{"formula": "two-layer pseudowollastonite (CaSiO3)", "case": "uniaxially strained by +2.4% along [001]", "xc": "DFT-r2SCAN", "d_max from Ca to its first coordination shell [angstrom]": 2.636, "average transverse strain [%]": -0.859}